Simulation summary

Formula & Symmetry & Theory & Remark & Magnetic moment per formula unit [μB] \\
\hline
AlCo$_2$Si & #71 & TM & another spin order may be lower & 1.18 \\
GaInFe$_4$N$_2$ & #187 & DFT-PBEsol & another spin order may be lower & 3.22 \\
CoBC & #187 & DFT-PBE & another spin order may be lower & 1.67 \\
WCeO$_4$Cl & #7 & DFT (LDA) & - & 0.78 \\
MnGa2SnO6 & P-6m2 & DFT-PBE & another spin order may be lower & 3.94 \\
Zr$_2$ThBaON$_4$ & #123 & DFT (r2SCAN) & - & 0.00 \\
Al$_2$CuCo$_3$ & #156 & PBEsol+SOC & another spin order may be lower & 3.23 \\
OsSc$_2$LiO$_6$ & #14 & DFT-PBEsol & another spin order may be lower & 2.98 \\
Ba2IrO4 & P4/mmm & DFT (r2SCAN) & - & 0.00 \\
CuSn$_2$ZnO$_4$ & #99 & DFT-PBE & - & 0.21 \\
Na3MoSe3 & R-3 & DFT (r2SCAN) & - & 0.00 \\
Co$_3$Rh & #194 & hybrid DFT (HSE06) & doubtful: the cells may be in different spin or electronic states, so their differences needn't come from the stated change & 6.79 \\
PdPtBr8 & I-4 & r2SCAN+rVV10 & - & 0.00 \\
HfMoSe₄ & P4/mmm & PBE+rVV10L & another spin order may be lower & 1.95 \\
MnYC$_2$ & #63 & DFT (r2SCAN) & - & 1.87 \\
SnRh$_2$La$_2$ & #127 & DFT-PBE & - & 0.00 \\
Y3Ni2Ge4 & C2/m & DFT (r2SCAN) & - & 0.00 \\
CoAg & #166 & DFT-PBEsol & another spin order may be lower & 1.74 \\
WLaN$_3$ & #33 & r2SCANh & - & 0.00 \\
BaAl2Si2O8 & P-3 & DFT (r2SCAN) & - & 0.00 \\
Ta3Al2 & P4/mbm & DFT (r2SCAN) & - & 0.00 \\
NaOH·H$_2$O & #25 & r2SCAN+rVV10 & - & 0.00 \\
LiZr3C2ON & P4/mmm & DFT (r2SCAN) & - & 0.00 \\
Pb$_2$TiBeSr & #129 & r2SCAN+rVV10 & doubtful; another spin order may be lower & 1.96 \\
IrCu$_2$Li$_2$O$_6$ & #12 & r2SCAN+U & - & 0.00 \\
SnP$_2$S$_6$ & #146 & DFT (r2SCAN) & - & 0.00 \\
Al$_4$Tl$_8$Si$_2$Te$_3$Se$_{11}$ & #1 & DFT (r2SCAN) & - & 0.00 \\
PuLaH$_2$Cl$_4$ & #187 & r2SCAN+rVV10 & - & 0.00 \\
Ta$_2$Se & #129 & vdW-DF3-opt2 & - & 0.00 \\
Co$_2$Cd$_4$TlLi$_2$NaS$_8$ & #164 & DFT (r2SCAN) & - & 0.00 \\
VCaO$_3$ & #63 & PBEsol+SOC & another spin order may be lower & 1.0 \\
In$_6$Cu$_{23}$ & #225 & DFT (r2SCAN) & - & 0.00 \\